| crystal | symmetry | method | remark | result |
|---|---|---|---|---|
| ZrSe2 | P42/nmc | DFT (LDA) | - | unit cell volume 136.8 Å³; number of atoms in the cell 6 |
| Hf₂NbV₅S₁₂ | P1 | DFT-PBEsol | - | unit cell volume 373.7 Å³; number of atoms in the cell 20; volume per atom 18.68 Å³ |
| insizwaite (platinum dibismuthide) | - | DFT-r2SCAN | - | unit cell volume 310.1 Å³; number of atoms in the cell 12 |
| SnZn₃Se₃Te | P3m1 | HISS | - | volume of the conventional unit cell (Z = 1) 215.0 Å³ |
| SiVP₃ | Pnma | DFT-PBE | - | cell volume V 348.8 Å³; number of formula units Z 4; volume per atom 17.44 Å³ |
| orthorhombic caesium lead bromide | - | LAK | it relaxed far from the starting structure | unit-cell volume (Z = 4) 825.2 Å³ |
| MnSn₂F₆ | Ccc2 | DFT-r2SCAN | - | cell volume V 552.2 Å³; number of formula units Z 4 |
| MoSnPtS₆ | Cm | rVV10 | - | unit cell volume 379.4 Å³; number of atoms in the cell 18; volume per atom 21.08 Å³ |
| KClF₂ | R-3m | DFT (LDA) | - | cell volume V (hexagonal axes) 251.5 Å³; number of formula units Z 3 |
| ThRuSi | P4/nmm | DFT-r2SCAN | - | volume of the conventional unit cell 123.3 Å³; number of atoms in the cell 6 |
| PrSbTe | P4/nmm | DFT-r2SCAN | - | conventional cell volume 184.1 Å³; number of atoms in the cell 6 |
| GaZr₃S₃ | P2₁/m | DFT-r2SCAN | - | volume of the unit cell (Z = 2) 297.2 Å³ |